| Formula | Symmetry | Theory | Unit cell volume (46 atoms) [Å³] |
|---|---|---|---|
| BaMo2O2(P2O7)2 | P21/c | r2SCAN+U | 614.1 |